First-principles data

* Bi2Sb4As3Se3 [P-1]: PBEsol Sb–neighbour distance averaged over the 6 closest atoms 2.926 Å